First-principles data

Task: estimate the r2SCAN result for NiPtSi₂ in P2₁/m (at 300 K) (remark: metallic, and in good metals electrons carry most of the heat; the lattice part leaves out scattering by electrons, so may be too high).
Answer: κel at room temperature from the Wiedemann–Franz relation 34 W m⁻¹ K⁻¹, lattice thermal conductivity κL in the a direction 4.6 W m⁻¹ K⁻¹, b-axis lattice thermal conductivity 5.9 W m⁻¹ K⁻¹ and phonon thermal conductivity parallel to c 6.5 W m⁻¹ K⁻¹